cubic Mg₆ScY [Fm-3m, No. 225] by r²SCAN -> volume of the conventional unit cell 772.8 Å³, number of atoms in the cell 32, volume per atom 24.15 Å³
orthorhombic CuLa₃ [Pnma, No. 62] by PBEsol -> volume of the conventional unit cell (16 atoms) 467.3 Å³, volume per atom 29.20 Å³
cubic NiVSi [F-43m, No. 216] by PBE -> volume of the conventional unit cell 164.7 Å³, number of atoms in the cell 12, volume per atom 13.73 Å³
tetragonal GaTiSc₂ [P4/mmm, No. 123] by SevenNet-l3i5 (machine-learned potential) -> volume of the conventional unit cell (Z = 1) 79.36 Å³
LaNbF7 [P-1] by r²SCAN+rVV10 -> volume of the conventional unit cell (Z = 2) 247.5 Å³, volume per atom 13.75 Å³
hexagonal Ni₃GeSe₂ [P6₃/mmc, No. 194] by rev-vdW-DF2 -> volume of the conventional unit cell (Z = 2) 193.2 Å³
SrHgCl4 [I41/a] by r²SCAN+rVV10 -> volume of the conventional unit cell 650.4 Å³, number of atoms in the cell 24, volume per atom 27.10 Å³
orthorhombic ThCa₂H₈ [Immm, No. 71] by r²SCAN -> volume of the conventional unit cell 233.0 Å³, number of atoms in the cell 22
trigonal SnSc₂MgO₆ [P-3m1, No. 164] by MACE-MPA-0+D3(BJ) (machine-learned potential) -> volume of the conventional unit cell 128.9 Å³, number of formula units Z 1, volume per atom 12.89 Å³
hexagonal ZnSnS₂ [P-6m2, No. 187] by rVV10 -> volume of the conventional unit cell 223.8 Å³, number of atoms in the cell 8, volume per atom 27.97 Å³
trigonal SnGeTiO₆ [P312, No. 149] by r²SCAN -> volume of the conventional unit cell 94.15 Å³, number of atoms in the cell 9
tetragonal SnGa₂CdAs₄ [I-4, No. 82] by r²SCAN -> volume of the conventional unit cell 405.9 Å³, number of formula units Z 2
orthorhombic Pd₅Rh [Cmmm, No. 65] by r²SCAN -> volume of the conventional unit cell (Z = 2) 176.5 Å³
monoclinic GaIn₃TeSeS₂ [Pm, No. 6] by PBEsol (remark: doubtful: it relaxed to a cell whose proportions differ from the given one's by over 8%) -> volume of the conventional unit cell 199.1 Å³, number of atoms in the cell 8
moschelite (HgI) by rev-vdW-DF2 -> volume of the conventional unit cell (8 atoms) 285.0 Å³
Cs4CuBr3 [Cmmm] by HSE06 -> volume of the conventional unit cell 811.6 Å³, number of atoms in the cell 16, volume per atom 50.72 Å³